Simulation summary

MoAl₄ [I4/m] by DFT (PBEsol) → mean density of states in a window of roughly ±0.2 eV centred on E_F 0.519 states/eV per atom
LiZr₂RhIrCuSn₂ [R3m], temperature: 600, carriers: holes, doping: 19 by phonons at Γ and the response to a field (r2SCAN+rVV10) → AMSET input static dielectric constant ε_0 36.7, effective POP energy 19 meV
Cs2Th2SnTe6 [C2/m] by r2SCAN+rVV10 → convex hull distance ΔE_hull 14 meV/atom, E_coh 4.22 eV per atom, crystallographic density D_x 5.49 g cm⁻³, energy of formation including the spin-orbit interaction -1.242 eV per atom
HfCu₂ [P6/mmm] by r2SCAN meta-GGA → D(E_F) 0.41 per eV per atom
LiFe2Ga2RhO8 [P43212] by r2SCAN+U → formation energy per atom -1.8 eV per atom
SrCa₂P₂ [P3̄m1] by r2SCAN+rVV10 (remark: without LO-TO splitting) → highest phonon wavenumber at q = 0 (without LO–TO splitting) 270 cm⁻¹
Sc₁₂Ni₆Au [Im3̄] by r2SCAN meta-GGA → magnitude of e²qQ/h at the Ni site 25.4 MHz, Ni NQR frequency ν_NQR (highest line) 14.0 MHz, V_zz at the Au nucleus 0.00 ×10²¹ V/m²
Cd₂(SO₄)(OH)₂ [C2/c], Cl substituting for O (ClO), Wyckoff position 8f (0.18, 0.13, 0.8) by DD-RSH-CAM → (−/+) thermodynamic transition level above the valence band edge 5.64 eV, (−/+) thermodynamic transition level below the conduction band edge 1.28 eV
Pd₅Bi₆ [Immm] by r2SCAN meta-GGA → ε′(633 nm) -9.3, imaginary part of the dielectric constant at a wavelength of 633 nm 17
Mn₂Pd₉In [P4/mmm] by r2SCAN meta-GGA → G 51.2 GPa, elastic modulus 139 GPa, Poisson's ratio (μ) 0.36, crystallographic density D_x 10.8 g cm⁻³, bulk modulus (K) 161 GPa, universal elastic anisotropy (A_U) 1.4
KYO₂ [R3̄m] by r2SCAN meta-GGA → constant-volume specific heat (Cv, 298 K) 0.535 J g⁻¹ K⁻¹
Fr₃CoBr₅ [I4/mcm] by HSE06 hybrid DFT → size of the largest magnetic moment inside any cobalt atomic sphere 2.61 Bohr magnetons